DFT results

Formula & Space group & Functional & Volume of the conventional unit cell (6 atoms) [Å³] & Volume per atom [Å³] \\
\hline
Ga2Mn2MgSi & P4mm, no. 99 & r2SCAN+rVV10 & 95.10 & 15.85 \\